Fe2NiF6 (P42/mnm)
functional: PBE+U
conventional cell volume (18 atoms): 221.8 Å³

RuSi31 (Cm, No. 8)
functional: r2SCAN
volume of the unit cell (Z = 2): 1284 Å³